Ba-Sr-Rh-In compound BaSr₂RhIn [#123]; r2SCAN meta-GGA; hyperbolic bandwidth 0.00 eV; mean imaginary dielectric constant ε₂ due to interband transitions at wavelengths of 800 to 2500 nm 17
Pt3ZnAl2 [P4/mmm]; r2SCAN meta-GGA; hyperbolic bandwidth 0.00 eV; mean imaginary dielectric constant ε₂ due to interband transitions at wavelengths of 800 to 2500 nm 16
calcium tin germanide CaSnGe [#63]; r2SCAN meta-GGA; hyperbolic bandwidth 0.00 eV; mean imaginary dielectric constant ε₂ due to interband transitions at wavelengths of 800 to 2500 nm 32
AgZn2In2 [C2/c]; r2SCAN meta-GGA; hyperbolic bandwidth 0.00 eV; mean imaginary dielectric constant ε₂ due to interband transitions at wavelengths of 800 to 2500 nm 62